Computed values

Formula & Symmetry & Functional & Result \\
\hline
Cd3HgZn2S6 & P3m1 & DFT (PBE) & conventional cell volume 290.1 Å³; number of formula units Z 1 \\
Hg4S2SeTe & R3m & r2SCAN meta-GGA & conventional cell volume (hexagonal axes, 24 atoms) 699.5 Å³ \\
CdMnO3 & Pnma & DFT (PBE) & conventional cell volume 210.0 Å³; number of atoms in the cell 20; volume per atom 10.50 Å³ \\
InAl3SbAs3 & P3m1 & HISS+SOC & conventional cell volume (8 atoms) 203.7 Å³ \\
CsKAu2Se2 & Amm2 & mBEEF & conventional cell volume 436.5 Å³; number of formula units Z 2 \\
Ba3SnTi2O9 & P4/mmm & DFT (PBE) & conventional cell volume (Z = 1) 202.7 Å³ \\
CaAlGeH & P4/nmm & r²SCAN+rVV10 & conventional cell volume (Z = 2) 136.8 Å³ \\
Zr3CoNi2Si3 & P-62m & BEEF-vdW & conventional cell volume (Z = 1) 134.4 Å³ \\
Zr3GeO8 & I-42m & PET-OMAD-S (machine-learned potential) & conventional cell volume (Z = 2) 260.4 Å³ \\
Hg2GeSe4 & Aem2 & DFT-LDA & conventional cell volume (28 atoms) 706.6 Å³ \\
Cu4Cd2SiGeS8 & Amm2 & DFT (PBEsol) & conventional cell volume 611.5 Å³; number of formula units Z 2 \\
LiB6S3 & R-3 & DFT (PBE) & conventional cell volume (hexagonal axes, Z = 6) 700.2 Å³ \\